Compound & Space group & Functional & Result \\
\hline
Hf3Co2PdSn3 & P-62m & r²SCAN & mass per unit volume 11.40 g/cm³; formation energy with respect to competing phases 115 meV per atom; cohesive energy of the solid 5.12 eV/atom; electronic density of states at the Fermi level N(E_F) 0.04 per eV per atom \\
Ca2ReH6 & Fm-3m & r²SCAN & mass per unit volume 4.61 g/cm³; cohesive energy of the solid 3.33 eV/atom \\